Computed values

Within r2SCAN, tetragonal ScHf₂Al₂ (space group P4/mbm) is found to have a unit cell volume of 201.0 Å³ and a number of formula units Z of 2.